First-principles data

* BeBr2 (Ibam): MS2 formation energy per atom -1.1 eV per atom [experiment: formation enthalpy -355.6 kJ/mol (298 K)]
* LaRuIrB2 (I-4m2), (100) surface, 7.8 Å film: PET-OMat-S (machine-learned potential) surface energy 2.0 J m-2